Simulation summary

Formula; Symmetry; System; Theory; Remark; Result
Cu2CrSiS4; I-42m; -; r2SCAN; -; "magnitude of the S quadrupole coupling constant 14.8 MHz; max. NQR freq. (S) 7.41 MHz"
Rb3SmP2S8; P21; -; r2SCAN+rVV10 and r2SCAN; signs depend on the cell's orientation; "piezoelectric stress constant (e14) 0.00 C/m2; piezoelectric stress constant (e16) 0.01 C/m2; piezoelectric stress constant (e21) -0.05 C/m2; piezoelectric stress constant (e22) -0.17 C/m2; piezoelectric stress constant (e23) 0.06 C/m2; piezoelectric stress constant (e25) -0.04 C/m2"
CrTiIrO6; P42nm; -; HSE06; -; calculated electronic band gap 0.85 eV
Rb6CaCl8; R-3; -; r2SCAN+rVV10; -; "4p-projected electron count per Rb site in the occupied bands 6.0; occupied Rb 4p band center relative to the valence band maximum -8.51 eV; 3p-projected electron count per Cl site in the occupied bands 5.8; occupied Cl 3p band center relative to the valence band maximum -0.74 eV"
Ti3PtN; Imma; -; r2SCAN; -; atomic volume 13.6 Å3/atom
ordered W0.75Mo0.25Se1.5Te0.5; Pmm2; -; GW (G0W0@PBE); -; calculated electronic band gap 1.25 eV
HfSiO4 (hafnium(IV) silicate); I41/amd; H_i-Si_Hf pair; r2SCAN; some electrons of Si_Hf–H_i(-3) may be the host's own; metastable (2-/3-) level relative to the valence band maximum 5.53 eV
BaCdPuO5; C2/c; -; r2SCAN+U; -; "avg. Bader charge (Ba) 1.63 e; avg. Bader charge (Cd) 1.29 e; avg. Bader charge (Pu) 2.69 e; avg. Bader charge (O) -1.12 e"
LaCoSb2; P4/nmm; (101) surface, outermost layer Sb, subsurface CoSb; r2SCAN; -; local magnetic moment of the topmost Co atoms 1.54 Bohr magnetons
YNi4Zn8; I4/mmm; -; r2SCAN; -; bulk modulus K 126 GPa
AgS3Br; P-1; -; r2SCAN+rVV10; -; atomic volume 25.5 Å3/atom
ZrTi5O3; P31m; -; PBEsol; without LO-TO splitting; highest Γ-point phonon frequency 515 cm^-1
HfNb2In; P4/mmm; -; r2SCAN; doubtful; average Fermi velocity 2.771 10⁵ m/s
YZr2As3; Immm; -; r2SCAN; -; "11 component of the elastic stiffness tensor in Voigt notation 191 GPa; 12 component of the elastic stiffness tensor in Voigt notation 32.0 GPa; 13 component of the elastic stiffness tensor in Voigt notation 108 GPa; 22 component of the elastic stiffness tensor in Voigt notation 262 GPa; 23 component of the elastic stiffness tensor in Voigt notation 31.5 GPa; 33 component of the elastic stiffness tensor in Voigt notation 193 GPa"
TiPd12Ag3; P4/mmm; -; r2SCAN; -; "Fermi-level DOS projected onto Ti 3d orbitals (per eV per Ti atom) 0.85; Fermi-level DOS projected onto Pd 4d orbitals (per eV per Pd atom) 1.05; Fermi-level DOS projected onto Ag 4d orbitals (per eV per Ag atom) 0.10"
LaHfF7; P21; -; r2SCAN; -; "44 component of the elastic stiffness tensor in Voigt notation 17.9 GPa; 55 component of the elastic stiffness tensor in Voigt notation 17.7 GPa; 66 component of the elastic stiffness tensor in Voigt notation 62.0 GPa; 15 component of the elastic stiffness tensor in Voigt notation 4.8 GPa; 25 component of the elastic stiffness tensor in Voigt notation 8.0 GPa; 35 component of the elastic stiffness tensor in Voigt notation -6.9 GPa"